DFT results

We ran MS1 on KCaBi in P4/nmm and found that its volume of the unit cell is 251.7 Å³, its number of atoms in the cell is 6 and its volume per atom is 41.96 Å³.
When molybdenum nickel phosphide (Mo2NiP) in C2/m is calculated with r²SCAN, the cell volume is 417.0 Å³ and the number of atoms in the cell is 32.
We ran PBEsol on strontium cobalt palladium oxide (SrCoPdO6) in P-31m and found that its unit cell volume (18 atoms) is 231.6 Å³.
When strontium boride (SrB6) in Pm-3m is calculated with AM05, the cell volume (Z = 1) is 72.73 Å³.